Within DFT-r2SCAN, TiTaV2Ge2 (P4mm, tetragonal) is found to have a unit cell volume of 90.30 Å³ and a number of atoms in the cell of 6.
TiGeSi2N4O2 (P1, triclinic) was studied in SevenNet-l3i5 (machine-learned potential), where its unit cell volume (Z = 1) equals 137.3 Å³.
Within DFT-PBE, CaCdF4 (P4/mmm) is found to have a unit-cell volume of 82.97 Å³, a number of atoms in the cell of 6 and a volume per atom of 13.83 Å³.
Cu2ClBr (P3m1, trigonal) was studied in DFT-PBEsol, where its cell volume V equals 81.44 Å³ and its number of formula units Z equals 1.
Within r²SCAN+rVV10, IrB2 (C2/m) is found to have a volume of the unit cell of 111.4 Å³ and a number of atoms in the cell of 12.
Within DFT-PBEsol, TaNbWMo (F-43m) is found to have a unit cell volume of 262.6 Å³ and a number of formula units Z of 4.
SrYCuTe2S (Cmcm, orthorhombic) was studied in r²SCAN+rVV10, where its unit cell volume equals 626.4 Å³ and its number of atoms in the cell equals 24.
Within DFT (LDA), germanium(IV) oxide (P-3m1, trigonal) is found to have a volume of the unit cell (3 atoms) of 31.69 Å³.
Within DFT-r2SCAN, In12GaSn3 (P4/mmm) is found to have a unit cell volume of 417.4 Å³ and a number of formula units Z of 1.
Within DFT-r2SCAN, Mg4Rh7Ge6 (Im-3m, cubic) is found to have a cell volume V (Z = 2) of 526.0 Å³.
Sr2YScAg4Zn4 (C2/m, monoclinic) was studied in DFT-r2SCAN, where its volume of the conventional unit cell (Z = 2) equals 547.5 Å³.
Within DFT-r2SCAN, Ti6GaSb (Amm2) is found to have a conventional cell volume of 273.4 Å³ and a number of formula units Z of 2.
Within DFT-r2SCAN, CeFe4Sb12 (Im-3) is found to have a cell volume of 762.6 Å³, a number of formula units Z of 2 and a volume per atom of 22.43 Å³.
rocksalt hafnium(III) nitride (Fm-3m, cubic) was studied in DFT-r2SCAN, where its unit cell volume (8 atoms) equals 92.56 Å³ and its volume per atom equals 11.57 Å³.
Within PET-OMat-S (machine-learned potential), Mg4Si3GeN8 (P1, triclinic) is found to have a volume of the conventional unit cell of 178.4 Å³ and a number of formula units Z of 1.
Within DFT-r2SCAN, KTP-type CsTiO(AsO4) is found to have a unit cell volume of 993.9 Å³, a number of formula units Z of 8 and a volume per atom of 15.53 Å³.